Computed values

* Cu3OZr3 (space group Fd-3m, No. 227): r2SCAN CIELAB lightness L* 79, a* value 2, CIELAB yellow-blue coordinate b* 10, CIELAB chroma 10